First-principles data

formula & space group & case & theory & remark & top zone-centre optical mode [1/cm] \\
\hline
tetragonal SrGd$_{2}$Al$_{2}$O$_{7}$ & I4/mmm, No. 139 & - & r²SCAN & without LO-TO splitting & 715 \\
cubic LaAlSe$_{3}$ & Pm$\bar{3}$m, No. 221 & - & SevenNet-l3i5 (machine-learned potential) & without LO-TO splitting & 345 \\
tetragonal CdGa$_{2}$SnAs$_{4}$ & I$\bar{4}$2m, No. 121 & - & r2SCAN+rVV10 & without LO-TO splitting & 248 \\
orthorhombic Ba$_{3}$SeTe$_{2}$ & Immm, No. 71 & - & PET-MAD-S 1.6 (machine-learned potential) & without LO-TO splitting & 112 \\
LaRhSbO6 & P312 & - & r²SCAN & without LO-TO splitting & 676 \\
CdHg5S2Se4 & P1 & +1% biaxial strain in the (001) plane & r²SCAN & without LO-TO splitting & 258 \\
chalcopyrite MgSnAs2 & I-42d & - & r2SCAN+rVV10 & without LO-TO splitting & 294 \\
tetragonal LaGa$_{6}$Al & P4/mmm, No. 123 & - & PET-OMat-S (machine-learned potential) & without LO-TO splitting & 276 \\
tetragonal TiPt$_{2}$Al & P4/mmm, No. 123 & -3% biaxial strain in the (001) plane, other dimensions held & HSE06 & without LO-TO splitting & 402 \\
hexagonal Mo$_{2}$Co$_{3}$Ag & P$\bar{6}$m2, No. 187 & on the lattice of Mo2Co3Ni & MACE-MPA-0 (machine-learned potential) & without LO-TO splitting & 281 \\
Ruddlesden-Popper Ba$_{4}$Zr$_{3}$S$_{10}$ & I4/mmm, No. 139 & - & r2SCAN+rVV10 & without LO-TO splitting & 407 \\
orthorhombic AuS$_{2}$Br & C222$_{1}$, No. 20 & - & rev-vdW-DF2 & without LO-TO splitting & 604 \\